DFT results

| Formula | Space group | Functional | Result |
|---|---|---|---|
| ScNi2Sb | Fm-3m, No. 225 | PBEsol | unit cell volume 235.0 Å³; number of atoms in the cell 16; volume per atom 14.69 Å³ |
| V13Co3 | P4/mmm | LDA | unit cell volume (16 atoms) 191.4 Å³; volume per atom 11.96 Å³ |
| In2ZnSiO4 | C2/m, No. 12 | GAM | unit cell volume 205.2 Å³; number of atoms in the cell 16 |
| CsRbSnCl6 | F-43m | PBE | unit cell volume 1187 Å³; number of formula units Z 4 |
| CuPtMo2S6 | P3m1 | r²SCAN+rVV10 | unit cell volume (Z = 4) 694.0 Å³ |
| La4PAs3 | Cmmm, No. 65 | SevenNet-l3i5 (machine-learned potential) | unit cell volume 466.3 Å³; number of formula units Z 2; volume per atom 29.15 Å³ |
| TiAgAl3 | P3m1, No. 156 | PBEsol | unit cell volume (Z = 1) 88.90 Å³; volume per atom 17.78 Å³ |
| TiHfCN | P4/mmm, No. 123 | MS2 | unit cell volume 43.44 Å³; number of atoms in the cell 4 |